compound & space group & method & remark & result \\
\hline
Ti$_6$Ga$_2$C & No. 123 & PBEsol & - & conventional cell volume (9 atoms) 132.6 Å³; volume per atom 14.73 Å³ \\
LiH$_3$N$_3$C$_3$Se$_3$Cl & No. 160 & rev-vdW-DF2 & - & conventional cell volume (hexagonal axes) 754.5 Å³; number of formula units Z 3 \\
AuCoS$_2$ & No. 13 & vdW-DF3-opt1 & - & conventional cell volume 130.0 Å³; number of formula units Z 2; volume per atom 16.26 Å³ \\
ZrWTiN$_2$ & No. 9 & PBEsol & - & conventional cell volume (20 atoms) 238.7 Å³ \\
cubic SrMoO$_3$ & - & r2SCAN & - & conventional cell volume 63.35 Å³; number of formula units Z 1 \\
cubic perovskite TlMnCl$_3$ & No. 221 & revTPSS & - & conventional cell volume (Z = 1) 124.2 Å³; volume per atom 24.85 Å³ \\
In$_2$Al$_5$P$_5$N$_2$ & No. 160 & r2SCAN & - & conventional cell volume (hexagonal axes) 787.5 Å³; number of atoms in the cell 42 \\
Ag$_6$AsPS$_6$ & No. 146 & PBEsol & - & conventional cell volume (hexagonal axes, Z = 3) 852.9 Å³ \\
ThUC3 & I213 & PBE & - & conventional cell volume 574.8 Å³; number of atoms in the cell 40 \\
Ag$_3$AsO$_4$ & No. 15 & PBEsol & - & conventional cell volume 458.8 Å³; number of atoms in the cell 32 \\
PdAsTe$_4$ & No. 10 & r2SCAN+rVV10 & - & conventional cell volume (Z = 1) 161.3 Å³; volume per atom 26.88 Å³ \\
Ag$_3$Cd$_2$BiO$_6$ & No. 12 & HSE12 & - & conventional cell volume 375.5 Å³; number of formula units Z 2 \\
monticellite (CaMgSiO$_4$) & - & AM05 & - & conventional cell volume (28 atoms) 342.2 Å³ \\
ZrTiN & No. 65 & SevenNet-l3i5 (machine-learned potential) & - & conventional cell volume 172.3 Å³; number of atoms in the cell 12 \\
Ag6Al & R-3 & r2SCAN & - & conventional cell volume (hexagonal axes) 356.1 Å³; number of atoms in the cell 21; volume per atom 16.96 Å³ \\
Ga2Te3 & Cm & PBEsol & - & conventional cell volume (10 atoms) 306.6 Å³ \\
PdBi$_2$ & No. 157 & MACE-MPA-0 (machine-learned potential) & - & conventional cell volume (9 atoms) 237.3 Å³ \\
HgTe & No. 216 & optB88-vdW & - & conventional cell volume (8 atoms) 299.9 Å³ \\
ordered MgHf$_{0.9375}$Ti$_{0.0625}$N$_2$ & No. 115 & r2SCANh & - & conventional cell volume (64 atoms) 705.9 Å³ \\
LuCoB2 & Pnma & r2SCAN & - & conventional cell volume (Z = 4) 172.2 Å³; volume per atom 10.76 Å³ \\
MgPbO2 & P4/nmm & PBE & - & conventional cell volume 123.0 Å³; number of atoms in the cell 8 \\
MnFe$_2$Ni & No. 187 & PBEsol & doubtful & conventional cell volume (Z = 1) 40.58 Å³ \\
Zn$_3$Zr$_2$O$_7$ & No. 36 & r2SCAN+rVV10 & - & conventional cell volume 546.7 Å³; number of atoms in the cell 48 \\
FeCr$_2$Te$_4$ & No. 12 & PET-OMat-S (machine-learned potential) & - & conventional cell volume (14 atoms) 321.2 Å³; volume per atom 22.95 Å³ \\
ordered AgBSe$_{0.5}$S$_{1.5}$ & No. 1 & r2SCAN & - & conventional cell volume (8 atoms) 162.5 Å³; volume per atom 20.32 Å³ \\
LiNiO$_2$ & No. 12 & MACE-MPA-0 (machine-learned potential) & - & conventional cell volume (Z = 2) 70.03 Å³ \\
LiAgGeN$_2$ & No. 115 & SevenNet-l3i5 (machine-learned potential) & - & conventional cell volume 63.81 Å³; number of atoms in the cell 5 \\
Nb5B6 & Cmmm & r2SCAN & - & conventional cell volume (22 atoms) 237.7 Å³ \\
GdGaCl & P-3m1 & r2SCAN+rVV10 & - & conventional cell volume 146.2 Å³; number of formula units Z 2 \\
HfCuSn & No. 129 & r2SCAN+SOC & - & conventional cell volume 111.4 Å³; number of atoms in the cell 6 \\
Ti$_2$Co$_3$Si & No. 166 & r2SCAN & - & conventional cell volume (hexagonal axes, 18 atoms) 217.4 Å³ \\
Hf$_3$BC$_3$ & No. 123 & HISS & - & conventional cell volume 82.39 Å³; number of formula units Z 1; volume per atom 11.77 Å³ \\